## bulk 2H-tungsten(IV) sulfide, interstitial chlorine diffusion, charge state -1
CCSD(T) embedded in RPA+ results
remark: r2SCAN's barrier changed by -0.32 eV from the smaller supercell to the larger, so it may not be converged in the cell's size; r2SCAN's value in the smaller cell, where this and the later corrections are taken, differs from the larger cell's by 0.30 eV; The program warned of gap_may_close; this method missed its lab check
migration barrier (within the (0 0 1) plane): 1.51 eV

## ZnSiSb2 (I-42d)
DFT-PBEsol results
formation energy: 0.05 eV per atom